Calculated properties

Formula	Symmetry	Method	Result
CdP2	Pna21	DFT (r2SCAN)	unit cell volume 280.8 Å³; number of atoms in the cell 12
GdNi2As2	I4/mmm	DFT (r2SCAN)	cell volume (10 atoms) 160.7 Å³